{"compound": "NaCl-type InTe", "method": "r2SCAN", "unit cell volume [Å³]": 241.6, "number of atoms in the cell": 8}
{"compound": "monoclinic Sr₂AuSbO₆", "space_group": "C2/m", "method": "r2SCAN", "unit cell volume [Å³]": 286.2, "number of atoms in the cell": 20}
{"compound": "tetragonal NdCu₂GeP", "space_group": "I4mm", "method": "MS-B86bl", "unit cell volume [Å³]": 164.7, "number of formula units Z": 2, "volume per atom [Å³]": 16.47}
{"compound": "ilmenite-type NiMnO₃", "method": "r2SCAN+U", "unit cell volume (hexagonal axes, 30 atoms) [Å³]": 284.1}
{"compound": "monoclinic ZrSn₂S₄Se₂", "space_group": "Cm", "method": "LDA", "unit cell volume (18 atoms) [Å³]": 409.9}
{"compound": "hexagonal Ru₆Ge₂Si", "space_group": "P-6", "method": "PET-OMAD-S (machine-learned potential)", "unit cell volume [Å³]": 123.8, "number of atoms in the cell": 9}
{"compound": "NaBaSb", "space_group": "P4/nmm", "method": "r2SCAN", "unit cell volume (Z = 2) [Å³]": 213.4, "volume per atom [Å³]": 35.57}
{"compound": "delta3-MoN", "method": "BEEF-vdW", "unit cell volume [Å³]": 163.4, "number of atoms in the cell": 16, "volume per atom [Å³]": 10.21}
{"compound": "trigonal MnZn₅O₆", "space_group": "P3m1", "method": "PBE", "unit cell volume [Å³]": 151.5, "number of atoms in the cell": 12}
{"compound": "monoclinic BiVSe₄", "space_group": "Cm", "method": "LDA", "unit cell volume [Å³]": 272.7, "number of formula units Z": 2, "volume per atom [Å³]": 22.73}
{"compound": "tetragonal HfZrGe₂O₈", "space_group": "I-4", "method": "MACE-MPA-0 (machine-learned potential)", "unit cell volume [Å³]": 257.2, "number of formula units Z": 2, "volume per atom [Å³]": 10.72}
{"compound": "tetragonal Ruddlesden-Popper Sr₃Hf₂O₇", "space_group": "I4/mmm", "method": "r2SCAN", "unit cell volume [Å³]": 350.5, "number of formula units Z": 2}
{"compound": "Cs6NaPb5Br18", "space_group": "P-1", "method": "r2SCAN+rVV10", "unit cell volume (Z = 2) [Å³]": 2293}
{"compound": "half-Heusler TiNiGe", "space_group": "F-43m", "method": "PBEsol", "unit cell volume (12 atoms) [Å³]": 174.8}
{"compound": "Y2Cu2Zn", "space_group": "P4/mbm", "method": "r2SCAN", "unit cell volume (Z = 2) [Å³]": 199.9, "volume per atom [Å³]": 19.99}
{"compound": "orthorhombic InGaPAs", "space_group": "Pmm2", "method": "MACE-MPA-0+D3(BJ) (machine-learned potential)", "unit cell volume [Å³]": 97.31, "number of formula units Z": 1, "volume per atom [Å³]": 24.33}
{"compound": "Hf7Nb2N9", "space_group": "I4mm", "method": "r2SCAN", "unit cell volume (Z = 6) [Å³]": 1234}
{"compound": "rhombohedral PbBeS₂", "space_group": "R3m", "method": "MACE-MPA-0 (machine-learned potential)", "unit cell volume (hexagonal axes, 12 atoms) [Å³]": 269.8}
{"compound": "orthorhombic BaThO₃", "space_group": "Pnma", "method": "r2SCAN", "unit cell volume [Å³]": 344.4, "number of atoms in the cell": 20, "volume per atom [Å³]": 17.22}
{"compound": "cubic GaMo₄S₈", "method": "revPBE", "unit cell volume (Z = 4) [Å³]": 965.6}
{"compound": "trigonal Sr₁₇Cu₁₈CdP₁₈", "space_group": "P-3m1", "method": "HSE06", "unit cell volume [Å³]": 1117, "number of atoms in the cell": 54}
{"compound": "rhombohedral Zr₂IrAl₃", "space_group": "R-3m", "method": "r2SCAN", "unit cell volume (hexagonal axes, 18 atoms) [Å³]": 306.2}
{"compound": "cubic MgCuBe₄", "space_group": "F-43m", "method": "PBEsol", "unit cell volume [Å³]": 239.0, "number of formula units Z": 4, "volume per atom [Å³]": 9.960}
{"compound": "quartz-type GeO₂", "method": "PBE", "unit cell volume (9 atoms) [Å³]": 129.6, "volume per atom [Å³]": 14.40}